DFT results

cobalt sulfarsenide (010)/AlGaAs$_2$(001) [zincblende (100)] by r2SCAN+rVV10 → shortest distance across the interface 2.41 Å
cubic hafnium oxide (110)/aluminum phosphate (10-10) by r2SCAN+rVV10 → shortest distance across the interface 1.69 Å
TiIr$_3$(110)/antimony trisulfide (100), lattice match 2 by r2SCAN+rVV10 → shortest distance across the interface 2.33 Å, interface dipole potential -0.635 eV
silica(100) (P4$_1$2$_1$2)/cubic zirconia(110) by r2SCAN+rVV10 → shortest distance across the interface 1.62 Å